selenium(II) iodide (#227)
functional: r2SCAN+rVV10
energy above the convex hull: 163 meV/atom
atomisation energy per atom: 1.71 eV/atom
ρ_calc: 2.16 g/cm3
formation energy E_f calculated with spin–orbit coupling (SOC): 0.155 eV/atom

fcc Al(100)/cubic Lu2O3(110) interface
functional: r2SCAN+rVV10
remark: this method failed a lab check: work of separation
interface separation energy: 1.21 J/m^2

InAl2P3 (#9), oxygen-for-phosphorus substitution (OP), Wyck. 4a, frac. coords. 0.14 0.09 0.39
functional: r2SCAN with HSE06 band edges
remark: further charges may be stable
emission FWHM at room temperature for hole capture in charge state -1: 0.37 eV

SnHg5Se5Te (#156)
functional: HSE06
N(E) within ~0.4 eV of E_F: 0.240 states/eV per atom

Ca2LaN2 (#166)
functional: r2SCAN+D3(BJ)
cell parameter a: 3.658 Å
c: 28.30 Å
ρ_calc: 3.754 g/cm3
average distance from each atom to its closest neighbor: 2.478 Å

Sn5S2Se2Te (#160), (10-10)-plane biaxial strain: -2.4%
functional: HSE06
E_strain: 0.307 meV/atom
mean in-plane stress (negative in compression): -0.689 GPa

Y4Zr3O12 (#2), chlorine-for-oxygen substitution (ClO), Wyckoff position 2i (0.41, 0.58, 0.18)
functional: r2SCAN with HSE06 band edges
ZPL for capture of a valence-band hole (initial charge state 0): 4.85 eV
E_rel (h⁺ capture at q = 0): 0.97 eV
mean phonon energy E_ph for capture of a hole by the 0 charge state: 66 meV
HR factor S, lower limit (h⁺ capture, charge state 0): 14.8
classical barrier for nonradiative hole capture in charge state 0: 3.88 eV
peak emission energy E_em for hole capture at charge 0 (if radiative): 3.88 eV

Tl4CaMn3F12 (Im-3m)
functional: r2SCAN+U
occupation n_2p per F atom: 5.7
occupied F 2p band center relative to the valence band maximum: -4.13 eV

Cu2HgO4 (#88), spin-paired calculation
functional: r2SCAN+rVV10
ρ_calc: 8.50 g/cm3
atomisation energy per atom: 3.53 eV/atom

Zr3NbAl2C2 (#164), P-3m1 atomic arrangement with 17% mixed pairs
functional: TPSS
N(E) within ~0.4 eV of E_F: 0.394 states/eV per atom

Cd2Au3Si (R-3m), on the lattice of Cd2Ni3Si
functional: HSE06
lowest zone-center optical phonon frequency (negative if imaginary): -77.40 cm-1

Nb2Rh2InBi (#122)
functional: r2SCAN
occupation n_4d per Nb atom: 4.1
occupied Nb 4d band center relative to the valence band maximum: -2.06 eV
occupation n_4d per Rh atom: 8.3
occupied Rh 4d band center relative to the valence band maximum: -2.99 eV
occupation n_5s per In atom: 1.1
occupied In 5s band center relative to the valence band maximum: -5.90 eV